Computed values

1. MgO4Ti2 [No. 160], wavelength: 633, thickness: 10: r²SCAN difference in %R between polarizations (λ = 633 nm) 69 points, average 400–700 nm optical absorption per particle volume for a small spherical nanoparticle in water 9.2 μm² per μm³, average 700–1350 nm optical absorption per particle volume for a small spherical nanoparticle in water 23.2 μm² per μm³, mean interband contribution to Im ε between 800 and 2500 nm 12.6
2. Na2Ba2O [P63/mmc]: r²SCAN difference in %R between polarizations (λ = 633 nm) 1 points, mean interband contribution to Im ε between 800 and 2500 nm 19.9, average 700–1350 nm optical absorption per particle volume for a small spherical nanoparticle in water 16.0 μm² per μm³, average 400–700 nm optical absorption per particle volume for a small spherical nanoparticle in water 74.9 μm² per μm³
3. Ag2BaO4Sr [No. 123]: r²SCAN difference in %R between polarizations (λ = 633 nm) 41 points, a* minus b* in the CIE L*a*b* colour space -9.0